Within r2SCAN, MnPt2Al4 in R-3m is found to have a unit cell volume (hexagonal axes) of 323.0 Å³ and a number of formula units Z of 3. Within BLYP, BaPtZnIn intermetallic in #160 is found to have a unit cell volume (hexagonal axes, 12 atoms) of 339.5 Å³ and a volume per atom of 28.29 Å³. Within LDA, the tantalum nickel silicide TaNiSi4 in #166 is found to have a unit cell volume (hexagonal axes) of 258.0 Å³ and a number of formula units Z of 3. Within PBEsol, the zirconium hafnium nitride ZrHfN2 in #166 is found to have a unit cell volume (hexagonal axes, 12 atoms) of 139.1 Å³ and a volume per atom of 11.59 Å³. sodium tetrahydroxyborate in #14 was studied in r2SCAN+rVV10, where its unit cell volume equals 335.6 Å³, its number of atoms in the cell equals 40 and its volume per atom equals 8.390 Å³. Within LDA, the yttrium iridium silicide Y2Ir3Si5 in #72 is found to have a unit cell volume (Z = 4) of 639.2 Å³. Within r2SCANh, the sodium barium phosphide NaBaP in #189 is found to have a unit cell volume (9 atoms) of 256.3 Å³. the sodium lanthanum aluminum germanide NaLaAl2Ge2 in #25 was studied in PBE, where its unit cell volume equals 143.3 Å³ and its number of atoms in the cell equals 6. Within PBEsol, Si5Ge3Sn2 in #160 is found to have a unit cell volume (hexagonal axes) of 704.6 Å³, a number of formula units Z of 3 and a volume per atom of 23.49 Å³. Gd16Si7O36(AsO4) in #1 was studied in r2SCAN, where its unit cell volume (Z = 1) equals 835.2 Å³ and its volume per atom equals 13.05 Å³. C19H14FeNO3Re in #2 was studied in r2SCAN+rVV10, where its unit cell volume equals 798.7 Å³ and its number of formula units Z equals 2. Ni5Ag3 intermetallic in #65 was studied in SevenNet-0 (machine-learned potential), where its unit cell volume (16 atoms) equals 214.0 Å³.